Calculated properties

When Na2PdO3 (hexagonal, α-NaFeO2 type, R-3m) is measured, the density is 4.92 g/cm³ (X-ray density, X-ray diffraction). Within r²SCAN, Na2PdO3 [C2/m] is found to have a D_calc of 5.03 g/cm^3, a formation energy with respect to competing phases of -119 meV atom⁻¹ and a cohesive energy E_c of 3.71 eV/atom.
lanthanum germanide (La5Ge3) [C2/m] was studied in r²SCAN+rVV10, where its D_calc equals 6.35 g/cm^3, its formation energy with respect to competing phases equals 32 meV atom⁻¹, its cohesive energy E_c equals 4.99 eV/atom and its DOS at the Fermi level equals 0.93 per eV per atom.
In2NbMoS4 [Pmm2] was studied in rev-vdW-DF2, where its D_calc equals 5.49 g/cm^3 and its DOS at the Fermi level equals 0.14 per eV per atom.
cobalt(III) phosphate [I-4] was studied in r²SCAN, where its D_calc equals 2.79 g/cm^3, its formation energy with respect to competing phases equals 40 meV atom⁻¹ and its cohesive energy E_c equals 5.09 eV/atom.
Within r²SCAN, Ba3Ga3TaSi2O14 [P321] is found to have a D_calc of 5.48 g/cm^3, a formation energy with respect to competing phases of -23 meV atom⁻¹ and a cohesive energy E_c of 6.03 eV/atom.
ZCTC [P1] was studied in r²SCAN, where its D_calc equals 2.06 g/cm^3 and its cohesive energy E_c equals 4.52 eV/atom.
Within r²SCAN+rVV10, tellurium chloride pentafluoride [P-1] is found to have a D_calc of 3.65 g/cm^3, a formation energy with respect to competing phases of 9 meV atom⁻¹ and a cohesive energy E_c of 3.13 eV/atom.
LuNbB4 [P6/mmm] was studied in r²SCAN, where its D_calc equals 8.63 g/cm^3, its cohesive energy E_c equals 6.79 eV/atom and its DOS at the Fermi level equals 0.16 per eV per atom.
Ta4C2N [P63/mmc] was studied in r²SCAN, where its D_calc equals 14.87 g/cm^3, its formation energy with respect to competing phases equals 65 meV atom⁻¹, its cohesive energy E_c equals 8.24 eV/atom and its DOS at the Fermi level equals 0.30 per eV per atom.
Within r²SCAN+rVV10, full-Heusler Ba2HgSn is found to have a D_calc of 6.73 g/cm^3, a formation energy with respect to competing phases of -27 meV atom⁻¹ and a cohesive energy E_c of 2.94 eV/atom.
Within r²SCAN, KVO2 [I-42d] is found to have a D_calc of 3.27 g/cm^3, a cohesive energy E_c of 5.04 eV/atom and a DOS at the Fermi level of 0.018 per eV per atom.
lithium ruthenium silicide (Li3Ru5Si2) [R-3m] was studied in r²SCAN, where its D_calc equals 8.04 g/cm^3, its cohesive energy E_c equals 4.68 eV/atom and its DOS at the Fermi level equals 0.94 per eV per atom.
Within r²SCAN, lithium scandium telluride (LiScTe2) [I41/amd] is found to have a D_calc of 4.90 g/cm^3, a formation energy with respect to competing phases of 57 meV atom⁻¹ and a cohesive energy E_c of 3.87 eV/atom.
SrPd2P2 [I4/mmm] was studied in r²SCAN, where its D_calc equals 6.78 g/cm^3, its formation energy with respect to competing phases equals 6 meV atom⁻¹ and its DOS at the Fermi level equals 0.36 per eV per atom.
In the lab, NiS2 (Pa-3) shows a density of 4.435 g/cm³ (300 K). nickel disulfide [R-3m] was studied in r²SCAN, where its D_calc equals 4.13 g/cm^3, its cohesive energy E_c equals 3.88 eV/atom and its DOS at the Fermi level equals 0.052 per eV per atom.
Within GGA-PBE, SrP2O3N2 [Pmn21] is found to have a D_calc of 3.32 g/cm^3, a formation energy with respect to competing phases of 20 meV atom⁻¹ and a cohesive energy E_c of 5.37 eV/atom.
copper mercury sulfide (Cu3HgS8) [R-3] was studied in r²SCAN+rVV10, where its D_calc equals 5.22 g/cm^3, its formation energy with respect to competing phases equals 39 meV atom⁻¹, its cohesive energy E_c equals 3.31 eV/atom and its DOS at the Fermi level equals 0.45 per eV per atom.
In experiments on LiCdBO3 (P-6), the density is 4.5 g/cm³ (hexagonal, single crystal). Within r²SCAN, LiCdBO3 [P-6] is found to have a D_calc of 4.56 g/cm^3, a formation energy with respect to competing phases of -19 meV atom⁻¹ and a cohesive energy E_c of 5.04 eV/atom.
Within r²SCAN, Ba4PbBi3O12 [R-3] is found to have a D_calc of 7.98 g/cm^3, a formation energy with respect to competing phases of 6 meV atom⁻¹, a cohesive energy E_c of 4.57 eV/atom and a DOS at the Fermi level of 0.10 per eV per atom.
BaCu2SiO4 [I4/mcm] was studied in r²SCAN, where its D_calc equals 4.57 g/cm^3 and its cohesive energy E_c equals 5.38 eV/atom.
sodium strontium uranium nitride (NaSrU2N5) [P4/mmm] was studied in r²SCAN, where its D_calc equals 7.83 g/cm^3 and its cohesive energy E_c equals 5.32 eV/atom.
Experimentally, MgSiN2 (Pna21) has a density of 3.12 g/cm³ (X-ray density, X-ray powder diffraction). chalcopyrite magnesium silicon nitride was studied in r²SCAN, where its D_calc equals 3.16 g/cm^3, its formation energy with respect to competing phases equals 33 meV atom⁻¹ and its cohesive energy E_c equals 5.33 eV/atom.
In the lab, Na2GeSe3 (monoclinic, second modification) shows a density of 3.72 g/cm³ (calculated from lattice parameters, X-ray). Na2GeSe3 [Cmc21] was studied in r²SCAN+rVV10, where its D_calc equals 3.48 g/cm^3, its formation energy with respect to competing phases equals 45 meV atom⁻¹ and its cohesive energy E_c equals 3.25 eV/atom.
YSiF7 [P21] was studied in r²SCAN, where its D_calc equals 3.73 g/cm^3, its formation energy with respect to competing phases equals 10 meV atom⁻¹ and its cohesive energy E_c equals 5.55 eV/atom.
Within HSE, barium thulium oxide (Ba3Tm2O6) [C2/m] is found to have a D_calc of 6.99 g/cm^3 and a formation energy with respect to competing phases of 61 meV atom⁻¹.
Within r²SCAN+U, cesium iron oxide (CsFe2O4) [P-1] is found to have a D_calc of 4.75 g/cm^3 and a formation energy with respect to competing phases of 76 meV atom⁻¹.
Within r²SCAN, SrCoAsF [P4/nmm] is found to have a D_calc of 5.78 g/cm^3, a formation energy with respect to competing phases of -18 meV atom⁻¹, a cohesive energy E_c of 4.56 eV/atom and a DOS at the Fermi level of 0.25 per eV per atom.
GdHf2O5F [Imm2] was studied in r²SCAN, where its D_calc equals 9.59 g/cm^3, its formation energy with respect to competing phases equals 107 meV atom⁻¹ and its cohesive energy E_c equals 7.33 eV/atom.
Within r²SCAN, cesium sodium bromide (Cs3Na2Br5) [Pmmm] is found to have a D_calc of 3.58 g/cm^3, a formation energy with respect to competing phases of 62 meV atom⁻¹ and a cohesive energy E_c of 2.96 eV/atom.
Ba2PbTeO6 [R-3] was studied in r²SCAN+rVV10, where its D_calc equals 7.30 g/cm^3, its formation energy with respect to competing phases equals -20 meV atom⁻¹ and its cohesive energy E_c equals 4.89 eV/atom.
Within r²SCAN, strontium palladium oxide (SrPdO2) [Cmcm] is found to have a D_calc of 6.18 g/cm^3, a formation energy with respect to competing phases of 106 meV atom⁻¹ and a cohesive energy E_c of 4.68 eV/atom.
Within r²SCAN, zinc titanium nitride [Pmc21] is found to have a D_calc of 4.91 g/cm^3 and a cohesive energy E_c of 4.99 eV/atom.